Calculated properties

r2SCAN+U gives delafossite CrO2Pd an axial strain εa (%) at a volume strain of 1% of 0.45 and a percent change in lattice parameter c per 1% change in volume of 0.11.
vdW-DF gives cubic Ag-Sn compound AgSn2 [#225] (+1.6% biaxial strain in the (111) plane) a min. optical phonon freq. at Γ (imag. as negative) of 66.21 1/cm.
DFT-r2SCAN predicts that rhombohedral praseodymium copper oxide PrCuO2 [#166] has a Pugh's ratio B/G of 4.17, a speed of longitudinal sound waves of 5.20 km/s, a sound velocity vT (shear mode) of 2.22 km/s, a mean sound velocity vm of 2.51 km/s, a TD of 287 K and a lower limit of lattice thermal conductivity of 0.79 W/(m·K).
r2SCAN + spin-orbit coupling gives tetragonal barium strontium telluride BaSr4Te5 [#139] a thermopower S (undoped, a direction, 900 K) of -353 μV/K.